Simulation summary

We ran PET-OMat, harmonic, on a structure that the potential relaxed and DFT didn't on Bi2CoSnO6 (bismuth cobalt tin oxide) in C2/c and found that its ratio of the lowest phonon gap's upper edge to its lower (1 if there is no gap) by a learned potential is 1, its zero-point energy by a learned potential is 51.6 meV per atom and its vibrational entropy at 298 K by a learned potential is 259 J/(mol K).